BaAuScSe2S (Cmcm)
functional: r2SCAN
ΔE_hull: 93 meV atom⁻¹
cohesive energy per atom: 4.54 eV atom⁻¹
crystal density: 6.48 g/cm^3
SOC-corrected formation energy: -1.625 eV atom⁻¹

BiTa2O6F (#74)
functional: r2SCAN
ΔE_hull: 75 meV atom⁻¹
cohesive energy per atom: 6.31 eV atom⁻¹
crystal density: 7.97 g/cm^3
SOC-corrected formation energy: -2.634 eV atom⁻¹

In2AlP3 (#119)
functional: r2SCAN
ΔE_hull: 15 meV atom⁻¹
cohesive energy per atom: 3.58 eV atom⁻¹
crystal density: 4.06 g/cm^3

RbCu3Se2 (P-3m1)
functional: r2SCAN+rVV10
ΔE_hull: 76 meV atom⁻¹
cohesive energy per atom: 3.57 eV atom⁻¹
crystal density: 4.60 g/cm^3

BiInS3 (#11)
functional: r2SCAN+rVV10
ΔE_hull: 29 meV atom⁻¹
cohesive energy per atom: 3.48 eV atom⁻¹
crystal density: 5.61 g/cm^3
SOC-corrected formation energy: -0.530 eV atom⁻¹

Rb3PbNp2O9 (#164)
functional: r2SCAN
ΔE_hull: 41 meV atom⁻¹
cohesive energy per atom: 5.09 eV atom⁻¹
crystal density: 7.43 g/cm^3
SOC-corrected formation energy: -2.476 eV atom⁻¹

Na2InGaTe4 (#82)
functional: r2SCAN+rVV10
ΔE_hull: 24 meV atom⁻¹
cohesive energy per atom: 2.94 eV atom⁻¹
crystal density: 4.39 g/cm^3
SOC-corrected formation energy: -0.689 eV atom⁻¹

Na2ZrBr6 (#148)
functional: r2SCAN+rVV10
ΔE_hull: 0.0 meV atom⁻¹
cohesive energy per atom: 3.60 eV atom⁻¹
crystal density: 3.81 g/cm^3

CsAuI2Cl (#139)
functional: r2SCAN+rVV10
ΔE_hull: 5 meV atom⁻¹
cohesive energy per atom: 2.74 eV atom⁻¹
crystal density: 5.58 g/cm^3
SOC-corrected formation energy: -0.970 eV atom⁻¹

C2H10GaN (#15)
functional: r2SCAN+rVV10
ΔE_hull: 162 meV atom⁻¹
cohesive energy per atom: 3.45 eV atom⁻¹
crystal density: 1.56 g/cm^3

Ca4TbO(BO3)3 (#8)
functional: r2SCAN
remark: 4f levels left out
ΔE_hull: 2 meV atom⁻¹
crystal density: 3.80 g/cm^3

BaSnPoO6 (#149)
functional: r2SCAN
ΔE_hull: 20 meV atom⁻¹
cohesive energy per atom: 4.44 eV atom⁻¹
crystal density: 6.17 g/cm^3
SOC-corrected formation energy: -1.633 eV atom⁻¹